Simulation summary

Crystal & Symmetry & Theory & Net moment [μB/atom] \\
\hline
Ge2As3P & Cm & HSE & 0.0 \\
Ba$_2$TiSiN$_4$ & Pca2$_1$ & r²SCAN & 0.0 \\